Formula; Space group; Method; Result
Ni13Ga9; C2/m; r²SCAN; elastic tensor component C46 11.7 GPa
NiF2; Pbcn, No. 60; r2SCAN+U; "elastic tensor component C44 45.5 GPa; elastic tensor component C55 56.0 GPa; elastic tensor component C66 71.7 GPa"